DFT results

Compound  Space group  Case  Functional  Highest phonon energy ħω_max [meV]
cubic CdMg3Te4  P-43m, cubic  electrons as charge carriers  PBEsol on HSE06 bands+SOC  35
orthorhombic WTa  Imma, orthorhombic  -  DFT-r2SCAN  25
hexagonal Pt2LaB  P6222, hexagonal  -  PBEsol+SOC  80